Simulation summary

Task: estimate the r²SCAN shifted to the HSE06 gap result for BaCu3F9 in Amm2.
Answer: static refractive index n(0) 2.54, high-frequency dielectric constant ε∞ 6.45, refractive index at a wavelength of 589 nm 1.15, long-wavelength birefringence 1.113, Δn at 589 nm 2.180 and direct-transition absorption onset at α = 1 × 10⁴ cm⁻¹ 1.17 eV

Task: estimate the r²SCAN+rVV10 shifted to the HSE06 gap result for barium indium telluride (Ba3In2Te6) in #15.
Answer: static refractive index n(0) 2.66, high-frequency dielectric constant ε∞ 7.09, refractive index at a wavelength of 589 nm 3.05, long-wavelength birefringence 0.108, Δn at 589 nm 0.227 and direct-transition absorption onset at α = 1 × 10⁴ cm⁻¹ 2.38 eV

Q: What does r²SCAN shifted to the HSE06 gap give for strontium bismuth scandium oxide (Sr2BiScO6) in #225?
A: The static refractive index n(0) is 1.98, the high-frequency dielectric constant ε∞ is 3.93, the refractive index at a wavelength of 589 nm is 2.03, the Abbe's number is 30, the direct-transition absorption onset at α = 1 × 10⁴ cm⁻¹ is 4.69 eV and the calculated absorption onset energy minus bandgap is 0.83 eV.

Q: What does r²SCAN+U+rVV10 shifted to the HSE06 gap give for rubidium thallium cobalt bromide (RbTlCoBr4) in #11?
A: The static refractive index n(0) is 1.87, the high-frequency dielectric constant ε∞ is 3.51, the refractive index at a wavelength of 589 nm is 1.92, the long-wavelength birefringence is 0.036, the Δn at 589 nm is 0.039 and the Abbe's number is 24.